We ran r²SCAN on KNOF2 in Pnma and found that its electron effective mass for density of states calculations is 7.4 m0, its effective DOS Nc (T = 300 K) is 5e+20 per cm³, its energy separation to the next conduction band is 0.00 eV, its mh* is 21 m0, its hole density-of-states effective mass is 34 m0 and its Nv at room temperature is 4.9e+21 per cm³. When Ag3F8Te in C222 is calculated with HSE, the calculated VBM–CBM gap is 0.32 eV. We ran r²SCAN on Ca_Sr (15-fold site) in PtSn3Sr3 in P-1 (on 1 of 12 sublattice sites) and found that its DOS near EF (about ±0.4 eV) is 0.389 states/eV per atom. When dolomite-type MgCdC2O6 in R-3 (-1.5% uniaxial strain along [11-20]) is calculated with HSE06+BSE, the EB of the lowest-lying direct exciton is 1.968 eV, the energy of the first bright exciton is 5.609 eV and the 589 nm refractive index with excitonic contributions included is 1.811. We ran r2SCAN+rVV10 on neutral V_C in BaC2O4·2H2O in P21/c (4e site (0.21, 0.7, 0.42), under C-rich conditions) and found that its formation energy before relaxation is 8.89 eV and its ΔM_tot is 0.0 Bohr magnetons. We ran r²SCAN on NiAs-type barium monoxide and found that its cell length a is 3.785 Å, its unit-cell parameter c is 6.615 Å, its calculated density is 6.203 g cm⁻³, its average nearest-neighbour interatomic distance is 2.741 Å, its distance from oxygen to the closest atom in its first coordination shell is 2.741 Å and its longest O–X distance (X = first-shell neighbor) is 2.741 Å. In experiments on BaO (Fm-3m), the density is 5.992 g/cm³. We ran r²SCAN on BaVO2(AsO4) in P21/c and found that its magnitude of CQ(V) is 8.29 MHz, its highest ν_NQR(V) is 1.76 MHz, its principal component of the electric field gradient at the arsenic site is -7.40 ×10²¹ V/m², its (Vxx − Vyy)/Vzz at the As site is 0.76, its magnitude of CQ(As) is 55.6 MHz and its highest ν_NQR(As) is 30.4 MHz. When ordered Cs0.5Na0.5ZnBr3 in C2/c is calculated with r2SCAN+rVV10, the formation energy is -1.35 eV/atom. We ran r²SCAN on HfFe4Ni15 in P4/mmm and found that its DOS(EF) (with SOC) is 0.55 per eV per atom and its E_coh (SOC) is 4.82 eV/atom. We ran r²SCAN on the PtRu/amorphous Al2O3 interface (remark: a learned potential made the glass; this method failed a lab check: effective work function on HfO₂) and found that its effective metal work function is 4.895 eV. When Ga2N6ScZr3 in C2/m is calculated with MACE-MPA-0 (machine-learned potential), the formation energy is -1.12 eV/atom. We ran r2SCAN+rVV10 on C13H7Cl2FO2 in P21 and found that its B/G is 2.48, its longitudinal wave speed cL is 3.30 km/s, its transverse speed of sound is 1.69 km/s, its Debye sound velocity vD is 1.90 km/s, its Debye temp. is 252 K and its glass limit of κ_lat is 0.74 W/(m K). We ran r2SCAN+rVV10 on In3Sc3Se8Zr in R-3m (remark: may be too low, without LO-TO splitting) and found that its phonon cutoff frequency is 292 cm^-1. We ran r²SCAN on CaPt2SnV in I-4m2 (remark: without LO-TO splitting) and found that its top zone-centre optical mode is 226 cm^-1. We ran r2SCAN+rVV10 on P4Ru3 in C2/m and found that its magnetic moment is 0.00 Bohr magnetons per atom. We ran SevenNet-0 (machine-learned potential) on Ru3Ag2Co7 in P3m1 and found that its formation energy is 0.24 eV/atom.